Within PBE, cubic V$_2$Fe$_8$Co$_{13}$B$_6$ (space group Fm$\bar{3}$m, #225) is found to have a cell volume (Z = 4) of 1148 Å³.
triclinic CdSnSiGeO$_7$ (space group P1, #1) was studied in PBE, where its unit cell volume equals 142.3 Å³ and its number of atoms in the cell equals 11.
Within LDA, rhombohedral Zr$_2$IrNi$_3$ (space group R$\bar{3}$m, #166) is found to have a unit cell volume (hexagonal axes, Z = 3) of 251.0 Å³.
rhombohedral ReSTe (space group R3m, #160) was studied in r2SCAN+D3(BJ), where its unit-cell volume (hexagonal axes) equals 185.6 Å³ and its number of formula units Z equals 3.
Within PBE, tetragonal La$_4$Mn$_3$O$_{12}$ (space group I4/m, #87) is found to have a volume of the conventional unit cell (38 atoms) of 460.9 Å³.
Within LDA, tetragonal ordered K$_2$Se$_{0.5}$S$_{0.5}$ (space group P4/mmm, #123) is found to have a cell volume (6 atoms) of 197.2 Å³ and a volume per atom of 32.86 Å³.
cubic PtGe$_2$ (space group Fm$\bar{3}$m, #225) was studied in SCAN, where its unit cell volume (12 atoms) equals 210.2 Å³.
AgCuGa2Te2Se2 (space group C2) was studied in HSE06, where its unit-cell volume equals 422.0 Å³ and its number of formula units Z equals 2.
orthorhombic Cs$_2$Pt$_2$Ge (space group Immm, #71) was studied in PBE, where its unit cell volume equals 479.3 Å³ and its number of formula units Z equals 2.
Within r2SCAN, monoclinic Mo$_2$As$_2$P (space group Cm, #8) is found to have a conventional cell volume of 337.0 Å³ and a number of formula units Z of 4.
monoclinic ordered InGa$_{0.5}$Al$_{0.5}$O$_3$ (space group Cm, #8) was studied in PBEsol, where its unit cell volume (20 atoms) equals 224.5 Å³.
K2ZnF4 (space group I4/mmm) was studied in r2SCAN+rVV10, where its volume of the conventional unit cell equals 210.1 Å³ and its number of atoms in the cell equals 14.
Within PBE0, petedunnite (CaZnSi$_2$O$_6$) (space group C2/c, #15) is found to have a unit-cell volume (Z = 4) of 448.4 Å³.
cubic GaCu$_3$ (space group Pm$\bar{3}$m, #221) was studied in mBEEF, where its volume of the unit cell equals 48.74 Å³ and its number of atoms in the cell equals 4.
orthorhombic SrYAgSe$_3$ (space group Cmcm, #63) was studied in PBEsol, where its unit-cell volume (Z = 4) equals 590.9 Å³ and its volume per atom equals 24.62 Å³.
AlW7 (space group P4/mmm) was studied in LDA, where its volume of the unit cell (8 atoms) equals 122.7 Å³ and its volume per atom equals 15.34 Å³.
Within r2SCAN, SrHf44B90 (space group Cmmm) is found to have a unit cell volume (Z = 2) of 2686 Å³.
monoclinic Cu$_3$AgCd$_2$Si$_2$S$_8$ (space group C2, #5) was studied in PBEsol, where its unit-cell volume (Z = 2) equals 616.8 Å³.
Within LDA, monoclinic ordered GaP$_{0.25}$As$_{0.75}$ (space group Cm, #8) is found to have a cell volume V of 347.5 Å³ and a number of atoms in the cell of 16.
Within r2SCAN, orthorhombic RbTiO(PO$_4$) (space group Pna2$_1$, #33) is found to have a volume of the conventional unit cell of 892.8 Å³ and a number of atoms in the cell of 64.
Within r2SCAN, antifluorite Mg$_2$Pb is found to have a cell volume of 318.4 Å³ and a number of atoms in the cell of 12.
Within HSE06, MgCu2-type LaAl$_2$ is found to have a unit cell volume (Z = 8) of 538.1 Å³.
tetragonal Hf$_2$TiGe$_2$ (space group P4/mbm, #127) was studied in PET-OMat-S (machine-learned potential), where its unit cell volume equals 180.8 Å³, its number of atoms in the cell equals 10 and its volume per atom equals 18.08 Å³.
Within MS2, cubic PdAl$_2$ (space group Fm$\bar{3}$m, #225) is found to have a volume of the unit cell (Z = 4) of 205.1 Å³.
Within N12, Hf6CdAg5 (space group Cmm2) is found to have a cell volume V (24 atoms) of 462.8 Å³ and a volume per atom of 19.28 Å³.
tetragonal Zr$_2$Si$_2$SbTe (space group P4mm, #99) was studied in r2SCAN, where its volume of the conventional unit cell (Z = 1) equals 124.1 Å³ and its volume per atom equals 20.69 Å³.
Within LAK, hexagonal WP (space group P$\bar{6}$m2, #187) is found to have a volume of the unit cell (2 atoms) of 29.27 Å³.
monoclinic TiMo$_4$ (space group C2/m, #12) was studied in r2SCAN, where its unit-cell volume (10 atoms) equals 156.8 Å³.
cubic Nb (space group Fd$\bar{3}$m, #227) was studied in OFR2, where its unit-cell volume (24 atoms) equals 441.6 Å³ and its volume per atom equals 18.40 Å³.
TiTaIn2 (space group P4/mmm) was studied in r2SCAN, where its cell volume equals 76.60 Å³ and its number of formula units Z equals 1.
tetragonal Cr$_4$Ir$_3$Rh (space group I4/mmm, #139) was studied in PET-OMat-S (machine-learned potential), where its conventional cell volume (16 atoms) equals 209.0 Å³.
Within PET-OMAD-S (machine-learned potential), GeSiO4 (space group P2/c) is found to have a conventional cell volume of 101.4 Å³, a number of atoms in the cell of 12 and a volume per atom of 8.446 Å³.